Within PET-OMAD-S+D3(BJ) (machine-learned potential), rhombohedral ScBi2SbS6 (space group No. 160) is found to have a volume of the conventional unit cell (hexagonal axes) of 674.4 Å³ and a number of atoms in the cell of 30.